Simulation summary

When Pb4 S1 Se2 Te1 (space group P2/m, No. 10) ((001)-plane biaxial strain: +1.6%) is calculated with PET-OMat-S (machine-learned potential), the strain energy Es is 2.630 meV per atom and the mean biaxial stress (tension positive) is 0.851 GPa. When Cu1 In1 Se3 Sn1 Te1 (space group P1, No. 1) (under uniaxial strain of -1.2% in the [010] direction) is calculated with PET-OMat-S (machine-learned potential), the strain energy Es is 0.291 meV per atom and the applied uniaxial stress (σ > 0 for tension) is -0.271 GPa. We ran GFN1-xTB (tight binding) on hexagonal close-packed titanium ((10-10)-plane biaxial strain: +1%) and found that its strain energy Es is 3.794 meV per atom and its mean biaxial stress (tension positive) is 2.311 GPa. We ran MACE-MPA-0 (machine-learned potential) on Au2 Pt3 (space group R-3m, No. 166) (applied [11-20]–[0001] shear of +1.5%) and found that its strain energy Es is 0.330 meV per atom and its shear component of the stress tensor is 0.428 GPa. When Hg1 S2 Se2 Zn3 (space group Pm, No. 6) (under uniaxial strain of +1% in the [100] direction) is calculated with MACE-MPA-0 (machine-learned potential), the strain energy Es is 0.682 meV per atom and the applied uniaxial stress (σ > 0 for tension) is 0.928 GPa. We ran MACE-MPA-0 (machine-learned potential) on Ni1 Pd2 Sc3 (space group P4/mmm, No. 123) (-3% [110] uniaxial strain, lateral dimensions fixed) and found that its strain energy Es is 8.030 meV per atom and its applied uniaxial stress (σ > 0 for tension) is -5.056 GPa. We ran PET-OMat-S (machine-learned potential) on Al3 Cu7 Ru2 (space group I-4m2, No. 119) ((001)-plane biaxial strain: +1%) and found that its strain energy Es is 0.371 meV per atom and its mean biaxial stress (tension positive) is 0.413 GPa. When ordered InSe0.25S0.75 (space group Cm, No. 8) ((100)-plane biaxial strain: +1%) is calculated with LDA, the strain energy Es is 1.457 meV per atom and the mean biaxial stress (tension positive) is 0.882 GPa. When Au5 Cu1 In2 (space group Pmm2, No. 25) (ε_biax = +2% in the (010) plane, all other strains zero) is calculated with r2SCAN, the strain energy Es is 10.30 meV per atom and the mean biaxial stress (tension positive) is 4.385 GPa. We ran PBEsol on Cs2SnGeI6 (space group R3m) (+2% uniaxial strain along [11-20]) and found that its strain energy Es is 1.038 meV per atom and its applied uniaxial stress (σ > 0 for tension) is 0.396 GPa. We ran LDA on TiMnRhGe (space group F-43m) (+1.6% biaxial strain in the (001) plane) and found that its strain energy Es is 8.380 meV per atom and its mean biaxial stress (tension positive) is 6.545 GPa. We ran PET-OMat-S (machine-learned potential) on SC16 GaAs (space group Pa-3) (+2.4% biaxial strain in the (001) plane, other dimensions held) and found that its strain energy Es is 10.22 meV per atom and its mean biaxial stress (tension positive) is 2.959 GPa. When Ga1 In5 P4 Sb2 (space group Cm, No. 8) (ε_biax = +1.6% in the (001) plane, all other strains zero) is calculated with r2SCAN, the strain energy Es is 5.666 meV per atom and the mean biaxial stress (tension positive) is 2.031 GPa. When yttrium pentaphosphide (YP5) (space group P21/m, No. 11) (under uniaxial strain of -0.8% in the [010] direction) is calculated with r2SCAN, the strain energy Es is 0.651 meV per atom and the applied uniaxial stress (σ > 0 for tension) is -1.274 GPa. We ran rVV10 on Co1 Ge1 La1 (space group P4/nmm, No. 129) ((001)-plane biaxial strain: -1.5%) (remark: doubtful) and found that its strain energy Es is 3.878 meV per atom. When Ba1 Ni1 P2 V1 (space group I-4m2, No. 119) ((001)-plane biaxial strain: +2%) is calculated with LDA, the strain energy Es is 6.627 meV per atom and the mean biaxial stress (tension positive) is 3.102 GPa. When α-germanium telluride (space group R3m, No. 160) (under uniaxial strain of +1% in the [1-100] direction) is calculated with PBEsol, the strain energy Es is 0.607 meV per atom and the applied uniaxial stress (σ > 0 for tension) is 0.728 GPa. When gamma-GaSe (space group R3m) (+2.4% uniaxial strain along [1-100]) is calculated with LDA, the strain energy Es is 3.638 meV per atom and the applied uniaxial stress (σ > 0 for tension) is 2.004 GPa. When Hg5 S1 Se1 Te3 (space group R3m, No. 160) (under uniaxial strain of -2% in the [0001] direction) is calculated with SOGGA, the strain energy Es is 2.216 meV per atom and the applied uniaxial stress (σ > 0 for tension) is -1.109 GPa. We ran GFN1-xTB (tight binding) on pyrite-type SiN2 ((001)-plane biaxial strain: -1.2%) and found that its strain energy Es is 5.339 meV per atom and its mean biaxial stress (tension positive) is -9.505 GPa. We ran SevenNet-0 (machine-learned potential) on In1 O1 Sc3 (space group Pm-3m, No. 221) (under uniaxial strain of +1% in the [111] direction) and found that its strain energy Es is 0.401 meV per atom and its applied uniaxial stress (σ > 0 for tension) is 0.706 GPa. We ran LDA on B2 Ga1 P3 (space group P3m1, No. 156) ((0001)-plane biaxial strain: -1.6%) and found that its strain energy Es is 5.571 meV per atom. When Cu2 Gd1 O8 Y3 (space group Amm2, No. 38) (under uniaxial strain of -1% in the [010] direction) is calculated with CHGNet 0.3.0 (machine-learned potential), the strain energy Es is 1.034 meV per atom and the applied uniaxial stress (σ > 0 for tension) is -2.620 GPa. When SrCu2O2 (space group I41/amd) (+2.25% uniaxial strain along [110], other dimensions held) is calculated with rigid-ion Morse (force field) (remark: doubtful: it relaxed to a cell whose proportions differ from the given one's by over 8%), the strain energy Es is 1.542 meV per atom and the applied uniaxial stress (σ > 0 for tension) is 1.585 GPa. We ran PBEsol on Ga8P4As3Sb (space group P3m1) (-1% uniaxial strain along [11-20]) and found that its strain energy Es is 0.909 meV per atom and its applied uniaxial stress (σ > 0 for tension) is -1.206 GPa. When Hg1 Mg1 S4 Zn2 (space group R3m, No. 160) ((0001)-plane biaxial strain: +2.4%) is calculated with LDA+U, the strain energy Es is 8.473 meV per atom and the mean biaxial stress (tension positive) is 2.758 GPa. We ran PBEsol on Ba2MnTeO6 (space group Fm-3m) (+1.5% biaxial strain in the (001) plane, other dimensions held) (remark: not the ground state; doubtful: two programs disagree under PBEsol) and found that its strain energy Es is 5.061 meV per atom. We ran PBEsol on AgZnPO4 (space group I-4) (+1.6% biaxial strain in the (001) plane, other dimensions held) and found that its strain energy Es is 3.184 meV per atom and its mean biaxial stress (tension positive) is 2.588 GPa. We ran PBEsol on Ba1 O8 S1 Se1 Sr1 (space group P3m1, No. 156) (ε_biax = +1% in the (10-10) plane, all other strains zero) and found that its strain energy Es is 1.161 meV per atom and its mean biaxial stress (tension positive) is 1.031 GPa. When As1 Ga3 In3 P5 (space group P3m1, No. 156) (under uniaxial strain of -1% in the [1-100] direction) is calculated with r2SCAN, the strain energy Es is 0.808 meV per atom and the applied uniaxial stress (σ > 0 for tension) is -1.079 GPa. We ran PET-OMAD-S (machine-learned potential) on Ba2 Cu1 P2 (space group Cmc21, No. 36) (applied [100]–[001] shear of +3%) and found that its strain energy Es is 0.872 meV per atom and its shear component of the stress tensor is 0.411 GPa. When chalcopyrite magnesium silicon arsenide ((001)-plane biaxial strain: -3%) is calculated with r2SCAN, the strain energy Es is 10.78 meV per atom and the mean biaxial stress (tension positive) is -2.547 GPa.